C1 Sc3 Si1 in Cmcm
functional: r2SCAN
remark: the magnetic order is undecided
total magnetic moment: 1.17 μB per formula unit

LaIrSbO6 in P312
functional: MS-B86bl
magnetic moment: 1.00 μB per formula unit